{"formula": "trigonal InGaAlP₃", "sg": "P3m1, #156", "case": "+1.6% uniaxial strain parallel to [0001]", "xc": "GW (G0W0@PBE)", "calculated E_g (direct) [eV]": 1.800}
{"formula": "monoclinic PdSeS", "sg": "Cc, #9", "xc": "r2SCAN+rVV10", "volume per atom [Å^3/atom]": 21.1}
{"formula": "cubic ScTiTc₂", "sg": "Fm3̄m, #225", "xc": "isotropic Eliashberg theory in r2SCAN", "r2SCAN-based critical temperature within the isotropic Migdal–Eliashberg formalism [K]": 5.0}
{"formula": "orthorhombic Na₃Y(BO₃)₂", "sg": "P2₁2₁2₁, #19", "xc": "DFT (r2SCAN)", "calculated density [g cm⁻³]": 3.11, "E_hull (compound itself excluded from the hull) [meV atom⁻¹]": 8, "E_coh per atom [eV atom⁻¹]": 5.75}